Calculated properties

| crystal | symmetry | case | functional | remark | result | observed |
|---|---|---|---|---|---|---|
| ThSiSe | I4/mmm | - | r2SCAN-L | - | near-Fermi-level density of states (DOS, window half-width ≈ 0.2 eV) 0.130 states/eV per atom | - |
| AgAlSiO4 | I-4 | - | LDA | - | Debye temperature (elastic) 373.1 K | - |
| Tl2RuF6 | C2/m | - | r2SCAN | - | effective mass of conduction electrons along a direction inclined 2° to the reciprocal lattice vector a* 17 m₀; effective electron mass in the b direction 42 m₀ | - |
| LaRu2GeP | I4mm | - | r2SCAN | - | 11 component of the elastic stiffness tensor in Voigt notation 275 GPa; 12 component of the elastic stiffness tensor in Voigt notation 110 GPa; 13 component of the elastic stiffness tensor in Voigt notation 77.2 GPa; 33 component of the elastic stiffness tensor in Voigt notation 138 GPa; 44 component of the elastic stiffness tensor in Voigt notation 81.8 GPa; 66 component of the elastic stiffness tensor in Voigt notation 122 GPa | - |
| Ag2GaAlSe4 | I-4 | Ni on Ga's site, in the growth that favours it most | r2SCAN+rVV10 with HSE06 band edges | - | formation energy in the +3 charge state with the Fermi level at the valence band maximum 1.42 eV; formation energy in the +2 charge state with the Fermi level at the valence band maximum 1.62 eV; formation energy in the +1 charge state with the Fermi level at the valence band maximum 1.10 eV; formation energy in the 0 charge state with the Fermi level at the valence band maximum 0.87 eV; formation energy in the -1 charge state with the Fermi level at the valence band maximum 1.70 eV; formation energy in the -2 charge state with the Fermi level at the valence band maximum 3.99 eV | - |
| TaMg3N3 | Cmcm, #63 | +1% biaxial strain in the (100) plane | r2SCAN | - | lowest Γ-point phonon frequency excluding acoustic modes (imaginary reported as negative) 51.96 cm⁻¹ | - |
| C5H6N2O2 | Ibam, #72 | - | r2SCAN+rVV10 | - | N 2p orbital occupancy per atom 3.4; VBM-referenced center of mass of the occupied N 2p partial DOS -5.55 eV | - |
| WV2Nb6 | P-1, #2 | - | r2SCAN | - | theoretical Eg (with SOC) 0.00 eV | - |
| MgSi2B2O8 | P-1, #2 | (100)-oriented surface | r2SCAN+rVV10 | - | surface IP 7.6 eV | - |
| amorphous 60Ga2O3–40GeO2 (mol%) | - | - | r2SCAN+rVV10 | a learned potential made the glass | average Z*(Ga) 2.99 e; average Z*(Ge) 3.41 e; average Z*(O) -1.91 e | - |
| AlIn3Sb4 | Fmm2, #42 | - | rMGGAC | doubtful: the run may have ended in a false, metastable or unconverged electronic or spin state | theoretical bandgap 1.6 eV | - |
| CrScCu2O4 | P-3m1, #164 | at 300 K | r2SCAN+U | - | a-axis lattice thermal conductivity of a single 100 nm grain 15 W/(m·K); lattice thermal conductivity along the b axis within a single 100 nm grain 15 W/(m·K); lattice thermal conductivity κL of an individual 100 nm crystallite along the c axis 19 W/(m·K) | - |
| In2Se5 | I4/m | at 300 K | r2SCAN+rVV10 | - | frequency below which phonons contribute 50% of κL in 100 nm grains 40 cm⁻¹; frequency below which phonons contribute 90% of κL in 100 nm grains 110 cm⁻¹ | - |
| PdIr9W2 | P4/mmm, #123 | - | r2SCAN | - | optical dielectric constant (real part, 633 nm) -0.44; imaginary part of the dielectric function at 633 nm 49 | - |
| AgCaGe | P6_3/mmc, #194 | - | GAM | doubtful: it relaxed to a cell whose proportions differ from the given one's by over 8% | volume per atom 23 A^3/atom | - |
| Si5Ge3Sn2 | R3m, #160 | at 4 GPa | HSE06 | doubtful | theoretical bandgap 0.2 eV | - |
| Co2CsSe2 | I4/mmm, #139 | - | r2SCAN | - | energy above the ground-state hull 68 meV/atom; atomisation energy per atom 3.65 eV atom⁻¹; density 5.81 g/cc | - |
| MgCr5S8 | I-4m2 | - | r2SCAN+U and HSE06 | - | frequency of the strongest IR mode 321 cm⁻¹; IIR of the strongest band 1019 km/mol; combined IR intensity of all vibrational modes 4008 km/mol; highest infrared-active longitudinal optical mode frequency 412 cm⁻¹ | - |
| a-SiO2 | - | S incorporated on the Si site, mean over sites | HSE06 | this method failed its lab check; a learned potential made the glass; HSE06 spreads holes too much in silica | transition level (+2/0) above Ev 2.56 eV; transition level (+2/0) below Ec 4.94 eV | - |
| In2GaAlP4 | Pm | - | LAK | - | theoretical minimum direct band gap 1.679 eV | - |
| TiCu2Se3 | P2_1/m, #11 | - | r2SCAN+rVV10 | - | modulus of rigidity 18.8 GPa; modulus of elasticity in tension 47.7 GPa; Poisson ratio 0.27; density 5.65 g/cc; modulus of hydrostatic compression 27.2 GPa; universal anisotropy 4.4 | - |
| CsMgRuCl6 | P312 | - | r2SCAN+rVV10 | - | electric field gradient Vzz at Cl 14.0 ×10²¹ V/m²; EFG asymmetry (Cl) 0.62; magnitude of the Cl quadrupole coupling constant 27.7 MHz; maximum chlorine nuclear quadrupole resonance (NQR) frequency 14.7 MHz | - |
| Mo5W2Ta | I4/mmm, #139 | - | r2SCAN+SOC | - | near-Fermi-level density of states (DOS, window half-width ≈ 0.2 eV) 0.480 states/eV per atom | - |
| SnGeO4 | Cmmm, #65 | Sb incorporated on the Sn sublattice, in the growth that favours it most | r2SCAN with HSE06 band edges | further charges may be stable | formation energy in the +1 charge state with the Fermi level at the valence band maximum -2.79 eV | - |
| ZnP | Pbca, #61 | negative charge carriers (e⁻) | r2SCAN with spin–orbit coupling | The undoped crystal's own electrons and holes change the coefficient by 10 μV/K or more up to 10¹⁸ per cm³ at 900 K, and the second set's often at heavier doping and lower temperature too. Those values hang on the gap, and on giving electrons and holes the same relaxation time. r2SCAN usually makes a gap too narrow. HSE06 gives these bands a gap of 1.41 eV | max. power factor/τ (T = 300 K) 20 ×10¹⁰ W/(m K² s); max. power factor/τ (T = 600 K) 57 ×10¹⁰ W/(m K² s); max. power factor/τ (T = 900 K) 99 ×10¹⁰ W/(m K² s) | - |
| Bi4SnS7 | P-3m1 | - | r2SCAN with spin–orbit coupling | The undoped crystal's own electrons and holes change the coefficient by 10 μV/K or more up to 10¹⁸ per cm³ at 300 K, up to 10²⁰ at 600 K and up to 10²⁰ at 900 K, and the second set's often at heavier doping and lower temperature too. Those values, of which some even have their sign reversed, hang on the gap, and on giving electrons and holes the same relaxation time. r2SCAN usually makes a gap too narrow. HSE06 gives these bands a gap of 0.50 eV | a-axis Seebeck coefficient αa (undoped, T = 300 K) -299 uV/K; a-axis Seebeck coefficient αa (undoped, T = 600 K) -154 uV/K; a-axis Seebeck coefficient αa (undoped, T = 900 K) -121 uV/K | - |
| PdSrP2O7 | Imma, #74 | negative charge carriers (e⁻) | r2SCAN with spin–orbit coupling | The undoped crystal's own electrons and holes change the coefficient by 10 μV/K or more up to 10¹⁸ per cm³ at 600 K and up to 10²⁰ at 900 K, and the second set's often at heavier doping and lower temperature too. Those values, of which some even have their sign reversed, hang on the gap, and on giving electrons and holes the same relaxation time. r2SCAN usually makes a gap too narrow. HSE06 gives these bands a gap of 2.55 eV; The electrons are so heavy that they may hop rather than move in bands, which the calculation assumes | Seebeck coefficient α for a doping density of 1e+18/cm³ at 600 K -575 uV/K; Seebeck coefficient α for a doping density of 1e+19/cm³ at 600 K -542 uV/K; Seebeck coefficient α for a doping density of 1e+20/cm³ at 600 K -345 uV/K; Seebeck coefficient α for a doping density of 1e+21/cm³ at 600 K -145 uV/K | - |
| Sn2CdBeP4 | I-4, #82 | (101)-oriented surface, top layer half a layer of Cd, then P | r2SCAN | - | average surface energy 0.92 J m⁻²; mean tensile surface stress averaged over in-plane directions 1.2 N/m | - |
| Ga5In3Se5S3 | P3m1, #156 | -0.75% biaxial strain in the (0001) plane | B1WC | - | theoretical minimum direct band gap 1.766 eV | - |
| CdSbP | C2, #5 | - | r2SCAN+rVV10 | - | mean on-site interatomic force constant (IFC) for Cd 67 N/m; mean on-site interatomic force constant (IFC) for Sb 126 N/m; mean on-site interatomic force constant (IFC) for P 156 N/m | - |
| ReCl6 | R-3, #148 | - | r2SCAN | - | Curie temperature 278 K; mean-field estimate of the ordering temperature 359 K; Weiss constant θ 359 K; bandwidth of spin-wave excitations 257 meV | ReCl6 (phase not stated): Curie-Weiss temperature -30 K (fit over 98-297 K, magnetic susceptibility) |
| FeMn3Ti2 | R-3m, #166 | - | r2SCAN | - | electric field gradient Vzz at Ti -0.80 ×10²¹ V/m²; EFG asymmetry (Ti) 0.00; magnitude of the Ti quadrupole coupling constant 4.79 MHz; maximum titanium nuclear quadrupole resonance (NQR) frequency 1.03 MHz; electric field gradient Vzz at Mn -3.22 ×10²¹ V/m²; EFG asymmetry (Mn) 0.12 | - |